Calculated properties

formula  symmetry  theory  result
LaYAu2Ga2  P-3m1  r2SCAN meta-GGA  unit cell volume (6 atoms) 133.7 Å³
La2ZnCoO6  R-3  r²SCAN+U  volume of the conventional unit cell (hexagonal axes, Z = 3) 348.0 Å³; volume per atom 11.60 Å³